Computed values

MoZr2Sb in P4/mmm was studied in PET-OMat-S (machine-learned potential), where its volume of the conventional unit cell (Z = 1) equals 81.81 Å³.
CaK2P2O6 in C2/m was studied in r2SCAN, where its volume of the conventional unit cell (Z = 2) equals 325.2 Å³.
Within r2SCAN, Zr6P2S in C2/m is found to have a cell volume V (18 atoms) of 349.9 Å³.
Mg2Rh6Ca3Sr in R3m was studied in PBEsol, where its unit cell volume (hexagonal axes) equals 666.3 Å³, its number of formula units Z equals 3 and its volume per atom equals 18.51 Å³.
Sn6Pd in P4/mmm was studied in SOGGA, where its cell volume (7 atoms) equals 170.2 Å³ and its volume per atom equals 24.32 Å³.
WHf3N6 in Pna21 was studied in r2SCAN, where its volume of the unit cell equals 500.4 Å³ and its number of atoms in the cell equals 40.
Cd3HgS4 in P-43m was studied in r²SCAN+rVV10, where its conventional cell volume equals 201.2 Å³, its number of formula units Z equals 1 and its volume per atom equals 25.15 Å³.
pyrite-type rhodium diselenide was studied in rev-vdW-DF2, where its unit cell volume equals 222.2 Å³ and its number of atoms in the cell equals 12.
Within r²SCAN+rVV10, Ti3CBi in Pm-3m is found to have a conventional cell volume of 78.50 Å³ and a number of formula units Z of 1.
Within r2SCAN, ZrPt2Cu in Pmmn is found to have a unit-cell volume of 125.7 Å³ and a number of formula units Z of 2.
Pt2FeCo in I-4m2 was studied in HSE06 (remark: not the ground state), where its volume of the conventional unit cell equals 114.3 Å³, its number of atoms in the cell equals 8 and its volume per atom equals 14.29 Å³.
Bi2Sb2Se3 in R-3m was studied in optB86b-vdW, where its unit-cell volume (hexagonal axes, 21 atoms) equals 620.8 Å³.